DFT results

GGA-PBE predicts that rhombohedral lanthanum aluminate (R-3c, no. 167) has a unit cell volume (hexagonal axes) of 335.7 Å³, a number of formula units Z of 6 and a volume per atom of 11.19 Å³.
r2SCAN+rVV10 predicts that SSe9 (P3_121, no. 152) has a conventional cell volume of 798.6 Å³, a number of formula units Z of 3 and a volume per atom of 26.62 Å³.